Fe2Pt in #65 | DFT-r2SCAN | density of states within about 0.2 eV of the Fermi level 0.622 states/eV per atom | spin polarisation near the Fermi level -59.95 % | largest spin moment on one atom 3.164 μB
Hf2InC MAX phase, -3% strain along [1-100], no Poisson relaxation | DFT-r2SCAN | density of states within about 0.2 eV of the Fermi level 0.236 states/eV per atom | energy relative to the unstrained cell 15.51 meV/atom | uniaxial stress, positive in tension -9.661 GPa
YNi2Al2 in I4/mmm, (100) surface, 3.9 Å film | DFT (LDA) | density of states within about 0.2 eV of the Fermi level 1.100 states/eV per atom
PdPtH6 in #148, -1.6% (10-10) biaxial strain | DFT-HSE06 | density of states within about 0.2 eV of the Fermi level 0.107 states/eV per atom | energy relative to the unstrained cell 1.063 meV/atom | mean in-plane stress, positive in tension -1.279 GPa
VCr in #221 | DFT-r2SCAN | density of states within about 0.2 eV of the Fermi level 0.965 states/eV per atom | mean Fermi velocity 4.610 10⁵ m/s | shear modulus (Hill average) 37.06 GPa | Young's modulus (Hill average) 105.7 GPa | elastic constant C11 390.1 GPa | elastic constant C12 164.4 GPa
MgZrAuPd in #216 | DFT-PBEsol | density of states within about 0.2 eV of the Fermi level 0.682 states/eV per atom | mean Fermi velocity 4.886 10⁵ m/s | shear modulus (Hill average) 34.28 GPa | Young's modulus (Hill average) 94.71 GPa | elastic constant C11 163.9 GPa | elastic constant C12 117.9 GPa
MnAlPb in I4mm | DFT-HSE06 (remark: doubtful: it relaxed to a cell whose proportions differ from the given one's by over 8%) | density of states within about 0.2 eV of the Fermi level 0.395 states/eV per atom | spin polarisation near the Fermi level -0.54 % | largest spin moment on one atom 4.304 μB
YIr2Ge2 in P4/nmm | optB86b-vdW | density of states within about 0.2 eV of the Fermi level 0.450 states/eV per atom
NbSn in #166 | DFT-r2SCAN | density of states within about 0.2 eV of the Fermi level 0.728 states/eV per atom | mean Fermi velocity 5.291 10⁵ m/s | energy relative to the I4/mmm structure 175.0 meV/atom
WTi3N4 in #35 | DFT-PBEsol | density of states within about 0.2 eV of the Fermi level 0.550 states/eV per atom | shear modulus (Hill average) 207.2 GPa | Young's modulus (Hill average) 508.5 GPa | Poisson's ratio (Hill average) 0.227 | longitudinal speed of sound in a polycrystal 8.401 km/s | transverse speed of sound in a polycrystal 4.994 km/s
MgLa3O in #47 | HISS | density of states within about 0.2 eV of the Fermi level 0.686 states/eV per atom | shear modulus (Hill average) 28.05 GPa | Young's modulus (Hill average) 70.42 GPa | Poisson's ratio (Hill average) 0.255 | longitudinal speed of sound in a polycrystal 3.958 km/s | transverse speed of sound in a polycrystal 2.269 km/s
Cd3Sn in #123, at the lattice parameters of In3Sn | DFT-r2SCAN (remark: doubtful) | density of states within about 0.2 eV of the Fermi level 0.460 states/eV per atom | mean Fermi velocity 11.79 10⁵ m/s